r2SCAN meta-GGA run on RuRh2Ga3 (P4/mmm) finished: resistivity ρa at T = 300 K = 9.2 μΩ-cm, c-axis resistivity at 300 K = 8.4 μΩ-cm
r2SCAN meta-GGA run on Zr3Si2 (P4/mbm) finished: resistivity ρa at T = 300 K = 36 μΩ-cm, c-axis resistivity at 300 K = 31 μΩ-cm